Calculations on CuGa2 with 3/14 substitution of Ga atoms by Bi with r2SCAN (remark: it fails the test of stability) yield a relative formation volume of -6.50 %, a formation energy of 0.0358 eV/atom and an energy above the convex hull of competing phases of 0.10 eV/atom. Calculations on SrAl4Sb2O12 (space group I4/m) with r2SCAN yield a S_vib at 50 K of 15 J/(mol K), a S_vib at 100 K of 55 J/(mol K), a S_vib at 200 K of 163 J/(mol K), a S_vib at 298 K of 276 J/(mol K), a S_vib at 600 K of 542 J/(mol K) and a S_vib at 1000 K of 768 J/(mol K). With PBEsol+DMFT, we obtain for TaCo2 (space group Fd-3m) (at 12 GPa) a linear specific heat coefficient γ of 15.867 mJ/(mol K²). Calculations on Sr2Zn2O2SeS (space group P3m1) with r2SCAN yield a S_vib at 50 K of 26.4 J/(mol K), a S_vib at 100 K of 82.4 J/(mol K), a S_vib at 200 K of 176.8 J/(mol K), a S_vib at 298 K of 244.8 J/(mol K), a S_vib at 600 K of 375.2 J/(mol K) and a S_vib at 1000 K of 475.2 J/(mol K). Calculations on BaRhPdSb2 (space group P4/nmm) with r2SCAN yield a formation energy relative to the convex hull of 1 meV per atom, an atomisation energy per atom of 4.18 eV atom⁻¹, a DOS at the Fermi level of 0.52 per eV per atom, a Sommerfeld constant without mass enhancement of 6.10 mJ/(mol K²), a mass per unit volume of 8.24 g cm⁻³ and a spin-orbit-corrected formation energy per atom of -0.838 eV atom⁻¹. With r2SCAN, we obtain for BiNiSe (space group Pmn21) a formation energy relative to the convex hull of 12 meV per atom, an atomisation energy per atom of 3.40 eV atom⁻¹, a DOS at the Fermi level of 0.48 per eV per atom, a Sommerfeld constant without mass enhancement of 3.39 mJ/(mol K²), a mass per unit volume of 9.22 g cm⁻³ and a spin-orbit-corrected formation energy per atom of -0.219 eV atom⁻¹. Calculations on Ba2AgGa4Si3 (space group P-4m2) with r2SCAN yield a formation energy relative to the convex hull of 102 meV per atom, an atomisation energy per atom of 3.54 eV atom⁻¹, a DOS at the Fermi level of 0.39 per eV per atom, a Sommerfeld constant without mass enhancement of 9.1 mJ/(mol K²) and a mass per unit volume of 5.65 g cm⁻³. Calculations on LaCoRhGa2 (space group P21/m) with r2SCAN yield a formation energy relative to the convex hull of 113 meV per atom, an atomisation energy per atom of 4.54 eV atom⁻¹, a DOS at the Fermi level of 0.58 per eV per atom, a Sommerfeld constant without mass enhancement of 6.80 mJ/(mol K²) and a mass per unit volume of 8.11 g cm⁻³. With r2SCAN, we obtain for Au2CuAl (space group Cm) a formation energy relative to the convex hull of 21 meV per atom, an atomisation energy per atom of 3.82 eV atom⁻¹, a DOS at the Fermi level of 0.25 per eV per atom, a Sommerfeld constant without mass enhancement of 2.36 mJ/(mol K²), a mass per unit volume of 13.23 g cm⁻³ and a spin-orbit-corrected formation energy per atom of -0.256 eV atom⁻¹. Calculations on Ba3MoN4 (space group Pbca) with r2SCAN, harmonic yield a band-edge frequency ratio f_upper/f_lower of the first phononic bandgap calculated with r2SCAN (1 if no gap exists) of 1.4, a zero-point energy (ZPE) calculated with r2SCAN of 52.1 meV per atom and a vibrational contribution to the entropy at 298 K using the r²SCAN functional of 232.8 J/(mol K). With r2SCAN, we obtain for Ca2Ni4GeP3 (space group P-4m2) a formation energy relative to the convex hull of 38 meV per atom, an atomisation energy per atom of 4.48 eV atom⁻¹, a DOS at the Fermi level of 0.53 per eV per atom, a Sommerfeld constant without mass enhancement of 12.5 mJ/(mol K²) and a mass per unit volume of 5.45 g cm⁻³. With PBEsol+DMFT, we obtain for TaRh (space group P4/mmm) a linear specific heat coefficient γ of 3.600 mJ/(mol K²). Calculations on NaBa3NbO6 (space group R-3c) with r2SCAN yield a constant-volume heat capacity (Cv, 50 K) of 57 J/(mol K), a constant-volume heat capacity (Cv, 100 K) of 126 J/(mol K), a constant-volume heat capacity (Cv, 200 K) of 202 J/(mol K), a constant-volume heat capacity (Cv, 298 K) of 235 J/(mol K), a constant-volume heat capacity (Cv, 600 K) of 263 J/(mol K) and a constant-volume heat capacity (Cv, 1000 K) of 271 J/(mol K). With PBEsol+DMFT, we obtain for Au5Pd (space group P4/mmm) a linear specific heat coefficient γ of 4.182 mJ/(mol K²). With PBEsol+DMFT, we obtain for ScNiP (0 0 1) (space group Pnma) (7.0-Å-thick slab) a linear specific heat coefficient γ of 5.631 mJ/(mol K²). Calculations on Bi2Cu2ThO4Te2 (space group I4/mmm) with r2SCAN yield a formation energy relative to the convex hull of 38 meV per atom, an atomisation energy per atom of 4.67 eV atom⁻¹, a DOS at the Fermi level of 0.009 per eV per atom, a Sommerfeld constant without mass enhancement of 0.2 mJ/(mol K²), a mass per unit volume of 9.08 g cm⁻³ and a spin-orbit-corrected formation energy per atom of -1.483 eV atom⁻¹.